GGA-PBEsol gives CrWN₂ (space group Cm, no. 8) a cell volume of 74.62 Å³ and a number of atoms in the cell of 8.
r²SCAN predicts that Li₂CdGeCl₆ (space group R3, no. 146) has a volume of the unit cell (hexagonal axes) of 661.8 Å³ and a number of atoms in the cell of 30.
r2SCAN-L predicts that TaZr₄Zn₃ (space group P4/mmm, no. 123) has a unit cell volume (Z = 1) of 152.6 Å³.
PET-MAD-S 1.6 (machine-learned potential) predicts that Mg₇Bi₂ (space group P3̄1m, no. 162) has a unit-cell volume of 219.8 Å³ and a number of atoms in the cell of 9.
EAM (force field) gives CuZr (space group Cm, no. 8) (remark: doubtful: it relaxed to a cell whose proportions differ from the given one's by over 8%) a conventional cell volume of 291.1 Å³ and a number of formula units Z of 8.
rSCAN predicts that LiLaS₂ (space group R3m, no. 160) has a conventional cell volume (hexagonal axes) of 297.6 Å³ and a number of atoms in the cell of 12.
r2SCAN+rVV10 predicts that CsKYb₂Bi₂ (space group P4mm, no. 99) has a cell volume V of 250.0 Å³, a number of atoms in the cell of 6 and a volume per atom of 41.67 Å³.
Stillinger-Weber (force field) gives Hg5ZnSe3Te3 (space group Cm) a unit-cell volume (24 atoms) of 717.5 Å³ and a volume per atom of 29.90 Å³.
PET-OMAD-S (machine-learned potential) gives B2 ScAg a unit cell volume of 38.62 Å³ and a number of formula units Z of 1.
SCAN gives RbICl₆ (space group R3̄m, no. 166) a unit cell volume (hexagonal axes, Z = 3) of 729.9 Å³.
GGA-PBEsol predicts that YGa₂ (space group P6/mmm, no. 191) has a unit cell volume of 60.64 Å³ and a number of atoms in the cell of 3.
r²SCAN gives Na₂₆ScNb₇O₃₂ (space group P1, no. 1) a unit cell volume of 802.6 Å³, a number of formula units Z of 1 and a volume per atom of 12.16 Å³.
GGA-PBEsol predicts that MAX-phase Hf₂SnN has a unit-cell volume of 130.3 Å³, a number of atoms in the cell of 8 and a volume per atom of 16.29 Å³.
LDA gives Hf₂ZrRh (space group P4/mmm, no. 123) a conventional cell volume of 74.42 Å³ and a number of formula units Z of 1.
r2SCAN-L gives NbRu₂Li (space group Fm3̄m, no. 225) a unit cell volume of 227.6 Å³ and a number of formula units Z of 4.
PBE+U gives Ag₅FeO₄ (space group Aea2, no. 41) a unit-cell volume (Z = 4) of 615.6 Å³ and a volume per atom of 15.39 Å³.
r²SCAN gives PbBiAsSe5 (space group P-1) a unit cell volume of 472.4 Å³ and a number of atoms in the cell of 16.
r2SCAN+rVV10 predicts that Ag₂CuSiTe₄ (space group I4̄, no. 82) has a cell volume V of 451.8 Å³ and a number of atoms in the cell of 16.
optB88-vdW gives diamond-cubic Ge (space group Fd-3m) a unit-cell volume of 195.5 Å³ and a number of atoms in the cell of 8.
GGA-PBEsol predicts that 4H-zinc sulphide has a cell volume V of 153.5 Å³ and a number of atoms in the cell of 8.
r²SCAN gives bismuth(III) oxide (Bi₂O₃) (space group Pnma, no. 62) a cell volume of 306.4 Å³ and a number of atoms in the cell of 20.
r²SCAN gives Cu₂NiTe₄ (space group Imma, no. 74) a unit cell volume of 651.3 Å³, a number of formula units Z of 4 and a volume per atom of 23.26 Å³.
optB86b-vdW predicts that Tl₂PbS₂ (space group P3̄m1, no. 164) has a volume of the conventional unit cell (Z = 1) of 145.3 Å³ and a volume per atom of 29.07 Å³.
rev-vdW-DF2 predicts that VPtTe4 (space group P2/m) has a conventional cell volume (Z = 1) of 154.9 Å³ and a volume per atom of 25.82 Å³.